DFT results

WC-type niobium nitride (space group #187), (11$\bar{2}$0) plane strained biaxially by -2% / PET-OMAD-S (machine-learned potential) / lowest zone-centre optic mode frequency (negative when imaginary): 520.8 cm-1
tetragonal cerium disilicide (space group #141) / DFT (r2SCAN) (remark: the magnetic order is undecided) / magnetization M: 0.30 μB/atom
wadeite-type Rb$_{2}$TiSi$_{3}$O$_{9}$ / DFT (r2SCAN) / ρ: 3.60 g/cm^3 / signed distance to the hull of all other phases (positive above): -36 meV/atom / cohesive energy: 6.02 eV/atom
HfSnO4 (space group P21/c) / SevenNet-l3i5+D3(BJ) (machine-learned potential) / average volume per atom: 12.5 Å³/atom
orthorhombic zirconium titanium boride (Zr$_{6}$Ti$_{7}$B$_{16}$) (space group #71) / DFT (r2SCAN) / average volume per atom: 11.2 Å³/atom
rhombohedral BaSr$_{2}$Al$_{3}$Ge$_{3}$H$_{3}$ (space group #146) / DFT-PBE (remark: doubtful: it includes the strain energy of another functional's geometry) / E$_{f}$: -0.49 eV/atom
tetragonal strontium platinum silicide (SrPt$_{2}$Si$_{2}$) (space group #129) / r2SCAN+rVV10, for the best-conducting or the mean polarisation (remark: above a zero of ε1 at 2.71 eV that is too damped to count) / lowest plasmon energy (best-conducting or mean polarization): 16.73 eV
layered LiRhO$_{2}$, (0001) plane strained biaxially by -2% / DFT-PBE / average volume per atom: 9.7 Å³/atom
MoPt2-type VPt$_{2}$ (space group #71) / DFT (LDA) / near-Fermi-level density of states (DOS, window half-width ≈ 0.2 eV): 0.668 states/eV per atom / ⟨v$_{F}$⟩: 4.749 10⁵ m/s
CdFeMo2O8 (space group P2) / r2SCAN+U / average volume per atom: 11.8 Å³/atom
orthorhombic ordered AlP$_{0.75}$As$_{0.25}$ (space group #38) / DFT (LDA) (remark: doubtful) / static dielectric constant κ: 10.7
ordered ZnS$_{0.5}$Se$_{0.5}$, two-dimensional (2D) nanosheet / hybrid DFT (HSE06) / calculated lowest direct band-gap energy E$_{dir}$: 2.701 eV
triclinic vanadium oxide (V$_{3}$O$_{4}$) (space group #2) / r2SCAN+U / ρ: 4.92 g/cm^3 / signed distance to the hull of all other phases (positive above): 22 meV/atom / density of states at the Fermi level: 0.05 per eV per atom
rhombohedral yttrium actinium gallium oxide (YAc$_{2}$GaO$_{6}$) (space group #148) / hybrid DFT (HSE06) / calculated minimum vertical gap between the valence and conduction bands: 6.12 eV / ρ: 8.41 g/cm^3
ramsdellite MnO2 (space group Pnma), double counting: following, kelvin: 600 / PBEsol+DMFT at 600 K, paramagnetic / E$_{g}$ (DMFT, paramagnetic): 1.9 eV / maximum persistent local magnetic moment along one axis in the paramagnetic state (DMFT): 2.9 Bohr magnetons / maximum instantaneous local moment along a single axis (DMFT): 3.13 Bohr magnetons; vs experimental value: MnO2 (β, P42/mnm): band gap = 0.26 eV
hexagonal rubidium telluride (Rb$_{2}$Te$_{2}$) (space group #189) / r2SCAN+rVV10 / static dielectric constant κ: 5.8